Computed values

Task: estimate the r²SCAN + SOC result for holes in PbFCl-type NdSF.
Answer: maximum PF/τ at 300 K 9.7 ×10¹⁰ W/(m K² s), maximum PF/τ at 600 K 32 ×10¹⁰ W/(m K² s) and maximum PF/τ at 900 K 57 ×10¹⁰ W/(m K² s)